Computed values

When rhombohedral NdAl3(BO3)4 is calculated with DFT-r2SCAN, the electron occupation of the 2p subshell per oxygen atom is 5.0 and the mean energy of the filled oxygen 2p states measured from the valence band edge is -3.04 eV.